Simulation summary

1. Ta2HfW5 in P-4m2: SevenNet-l3i5 (machine-learned potential) lowest zone-center optical phonon frequency (negative if imaginary) 88.86 cm⁻¹